Calculated properties

Zn₂AsI (I4̄2d) | DFT-r2SCAN | conduction-band effective mass 0.13 m_e
LiAu₂SbS₄ (I4̄) | SOGGA11 | conduction-band effective mass 0.20 m_e
CdZn3Se3Te (Imm2) | DFT-r2SCAN | conduction-band effective mass 0.11 m_e
Cd6Te3S2Se (Cm) | DFT-PBEsol | conduction-band effective mass 0.07 m_e
C₁₄H₁₂ClNO₂ (P1̄) | r2SCAN+rVV10 | conduction-band effective mass 7.90 m_e
Sm₃Au₃Sb₄ (I4̄3d) | r2SCAN+rVV10 | conduction-band effective mass 0.28 m_e
CsAuHgO₂ (Cmme) | DFT-r2SCAN | conduction-band effective mass 1.28 m_e
Cs₅Nb₂S₄Br₉ (Immm) | r2SCAN+rVV10 | conduction-band effective mass 5.40 m_e
CoMn2(PO4)3 (P-1) | r2SCAN+U | conduction-band effective mass 1.30 m_e
C₂N₂S₃ (Pnma), at a pressure of 6 GPa | rev-vdW-DF2 | conduction-band effective mass 0.67 m_e
Rb₂MgO₂ (Ibam) | DFT-r2SCAN | conduction-band effective mass 0.37 m_e
FeCl₃ (P312) | r2SCAN+U+rVV10 | conduction-band effective mass 12.00 m_e
LaPaGe₂O₈ (I4̄m2) | DFT-r2SCAN | conduction-band effective mass 32.00 m_e
Pb₂MgSnTe₄ (P2/m) | HLE17 (remark: doubtful) | conduction-band effective mass 0.26 m_e
ordered ZnTe₀.₅Se₀.₅ (I4̄2d) | r2SCAN+rVV10 | conduction-band effective mass 0.12 m_e
Rb₂TaSCl₅ (I4mm) | DFT-r2SCAN (remark: doubtful) | conduction-band effective mass 1.78 m_e
Cs₂CeHoSe₄ (P3̄m1) | r2SCAN+rVV10 | conduction-band effective mass 0.77 m_e
PoGa2S4 (I4/m) | DFT (LDA) | conduction-band effective mass 0.29 m_e
BaSbO3 (R-3) | DFT-r2SCAN | conduction-band effective mass 0.30 m_e
Rb2LiGaBr6 (Fm-3m) | r2SCAN+rVV10 | conduction-band effective mass 0.38 m_e
Mg(SCN)₂·4H₂O (P2₁/c) | r2SCAN+rVV10 | conduction-band effective mass 0.84 m_e
H2GaCl5 (P1) | HSE06+D3(BJ) | conduction-band effective mass 0.74 m_e
Y₆TeS₁₂ (R3̄) | DFT-HSE06 | conduction-band effective mass 0.38 m_e
Li₄NiSeO₆ (C2) | r2SCAN+U | conduction-band effective mass 0.83 m_e